First-principles data

1. Ba3Sr2CaTe6 (#12): r2SCAN + spin-orbit coupling intrinsic σ/τ along the most conductive axis at 900 K 0.00025 ×10¹⁸ per Ω m s, undoped conductivity-to-relaxation-time ratio in the second most conductive principal direction at 900 K 0.00025 ×10¹⁸ per Ω m s, σ_3/τ (undoped, 900 K) 0.00024 ×10¹⁸ per Ω m s
2. CdIn4P4S (#160): HSE06 + spin-orbit coupling undoped conductivity σ divided by scattering time τ at 900 K 0.0015 ×10¹⁸ per Ω m s
3. C16H26Cl2N2O16 (#2): r2SCAN+rVV10 stiffness coefficient c44 10.5 GPa, stiffness coefficient c55 8.8 GPa, stiffness coefficient c66 10.9 GPa, stiffness coefficient c14 1.6 GPa, stiffness coefficient c15 0.4 GPa, stiffness coefficient c16 -0.5 GPa
4. Ca2RhAg (#123): r2SCAN meta-GGA density of states at the Fermi energy 0.32 per eV per atom